First-principles data

Within DFT-r2SCAN, CuMn2O5(OH) (Pmn2_1, #31) is found to have a unit cell volume of 170.4 Å³ and a number of atoms in the cell of 20.

La12CoNi9Ir2Al12 (Pm, #6) was studied in r2SCAN+rVV10, where its unit cell volume equals 716.4 Å³ and its number of formula units Z equals 1.

Within r2SCAN+U, Ti2VO5 (P21/m) is found to have a unit cell volume of 373.8 Å³ and a number of atoms in the cell of 32.

Within DFT-r2SCAN, MnIrGe2 (C2/m, #12) is found to have a unit cell volume (16 atoms) of 249.4 Å³.

Within DFT-HSE06, MgAg4Zn2Ga (P4/mmm, #123) (remark: doubtful: it relaxed to a cell whose proportions differ from the given one's by over 8%) is found to have a unit cell volume (8 atoms) of 133.6 Å³.

ZnAs2 (C222_1, #20) was studied in DFT-r2SCAN, where its unit cell volume (Z = 4) equals 291.5 Å³.

Within DFT-r2SCAN, ZrRhPdCu (Pmmm) is found to have a unit cell volume (Z = 1) of 60.38 Å³ and a volume per atom of 15.09 Å³.

Within PET-OMAD-S (machine-learned potential), SnReTe4 (P2/m, #10) (remark: doubtful: it relaxed to a cell whose proportions differ from the given one's by over 8%) is found to have a unit cell volume of 165.7 Å³ and a number of atoms in the cell of 6.

Within DFT-r2SCAN, Pb2ZnSnSe2Te2 (P-1) is found to have a unit cell volume of 461.3 Å³ and a number of formula units Z of 2.

Pb2IrO4 (I4/mmm) was studied in OFR2, where its unit cell volume (14 atoms) equals 197.9 Å³.

Within DFT-r2SCAN, Th4Si3Te2 (P-3m1) is found to have a unit cell volume of 246.6 Å³ and a number of formula units Z of 1.

ZrNi2Ge (P6_3/mmc, #194) was studied in DFT-r2SCAN, where its unit cell volume (Z = 2) equals 113.9 Å³.

Within DFT-PBEsol, NiAl (P6/mmm, #191) is found to have a unit cell volume (6 atoms) of 82.16 Å³ and a volume per atom of 13.69 Å³.

Within PBE+U, Li2MnGaO4 (C2, #5) is found to have a unit cell volume (48 atoms) of 451.2 Å³.

B2NP (R3m, #160) was studied in PW91, where its unit cell volume (hexagonal axes, Z = 3) equals 108.1 Å³ and its volume per atom equals 9.005 Å³.

Within PET-OMAD-S+D3(BJ) (machine-learned potential), Y5Sc3Sb6As2 (R-3m) is found to have a unit cell volume (hexagonal axes) of 1194 Å³, a number of formula units Z of 3 and a volume per atom of 24.88 Å³.

Be2PN3 (Cmc21) was studied in DFT (LDA), where its unit cell volume equals 184.2 Å³, its number of formula units Z equals 4 and its volume per atom equals 7.676 Å³.

Mn6NiZnSn (Imm2) was studied in DFT-r2SCAN, where its unit cell volume equals 263.2 Å³ and its number of atoms in the cell equals 18.

Within AM05, La2YSc (Pmmm, #47) (remark: doubtful: it relaxed to a cell whose proportions differ from the given one's by over 8%) is found to have a unit cell volume of 124.1 Å³ and a number of formula units Z of 1.

Ba3Sc4O9 (R-3, #148) was studied in r2SCAN+rVV10, where its unit cell volume (hexagonal axes) equals 684.4 Å³, its number of formula units Z equals 3 and its volume per atom equals 14.26 Å³.

CaSiAs2 (I-42d, #122) was studied in DFT-r2SCAN, where its unit cell volume (16 atoms) equals 386.4 Å³.

Pb2SSe (R-3m, #166) was studied in optB88-vdW, where its unit cell volume (hexagonal axes) equals 351.4 Å³ and its number of formula units Z equals 3.

Within DFT-PBEsol, Hg2Cd3S3Se2 (Imm2) is found to have a unit cell volume of 528.5 Å³ and a number of atoms in the cell of 20.

RuNiCu (Fmm2, #42) was studied in PET-OMAD-S (machine-learned potential), where its unit cell volume (Z = 4) equals 144.4 Å³ and its volume per atom equals 12.03 Å³.

K2NaBO3 (C2, #5) was studied in DFT-r2SCAN, where its unit cell volume equals 430.6 Å³, its number of formula units Z equals 4 and its volume per atom equals 15.38 Å³.

Within r2SCAN+rVV10, HfAg5 (P4/mmm, #123) is found to have a unit cell volume (6 atoms) of 105.9 Å³ and a volume per atom of 17.65 Å³.

Within DFT-r2SCAN, K2CdP2O7 (C2/c, #15) is found to have a unit cell volume (Z = 4) of 665.3 Å³.

ilmenite-type ZnGeO3 (R-3, #148) was studied in DFT-PBEsol, where its unit cell volume (hexagonal axes, 30 atoms) equals 297.3 Å³.

CoTiNi2Ge4 (Pm, #6) was studied in PET-OMat-S (machine-learned potential), where its unit cell volume equals 116.4 Å³, its number of atoms in the cell equals 8 and its volume per atom equals 14.56 Å³.

NiZrF6 (R-3, #148) was studied in r2SCAN+U, where its unit cell volume (hexagonal axes, Z = 3) equals 344.4 Å³.

In2ScAg2Pd (I4/mmm, #139) was studied in MACE-MPA-0 (machine-learned potential) (remark: doubtful: it relaxed to a cell whose proportions differ from the given one's by over 8%), where its unit cell volume equals 472.7 Å³ and its number of atoms in the cell equals 24.

Within DFT-PBE, ordered Ba0.5Sr0.5TiO3 (R3m, #160) is found to have a unit cell volume (hexagonal axes, 30 atoms) of 385.3 Å³ and a volume per atom of 12.84 Å³.